GaTaBr6 [C2/m] by DFT-HSE06 -> computed E$_{g}$ (monolayer) 1.32 eV
As$_{2}$P [C2/m] by DFT-HSE06 -> computed E$_{g}$ (monolayer) 1.86 eV
Cu$_{2}$TiSe$_{3}$ [P2$_{1}$/m] by DFT-HSE06 -> computed E$_{g}$ (monolayer) 0.96 eV
SnSe [Cmcm] by DFT-HSE06 -> computed E$_{g}$ (monolayer) 2.15 eV
Cu$_{2}$PdF$_{8}$ [C2/m] by DFT-HSE06 -> computed E$_{g}$ (monolayer) 3.42 eV
C10H11CoNO8 [P21] by DFT-HSE06 -> computed E$_{g}$ (monolayer) 2.98 eV
GaGePo [R$\bar{3}$m] by r²SCAN+rVV10 -> computed E$_{g}$ (monolayer) 0.80 eV, computed minimum direct band gap of the monolayer 0.82 eV, computed monolayer band gap with spin-orbit coupling 0.17 eV
Nb$_{3}$SBr$_{4}$Cl$_{3}$ [P3m1] by r²SCAN+rVV10 -> computed E$_{g}$ (monolayer) 1.11 eV
Sc(NO3)3 [P21/c] by DFT-HSE06 -> computed E$_{g}$ (monolayer) 5.13 eV
CmSeI [Pmmn] by r²SCAN+rVV10 -> computed E$_{g}$ (monolayer) 2.48 eV, computed minimum direct band gap of the monolayer 2.68 eV, computed monolayer band gap with spin-orbit coupling 2.31 eV
SnSO$_{4}$ [P$\bar{1}$] by DFT-HSE06 -> computed E$_{g}$ (monolayer) 5.70 eV
PtGeS$_{4}$ [C2/m] by DFT-HSE06 -> computed E$_{g}$ (monolayer) 2.07 eV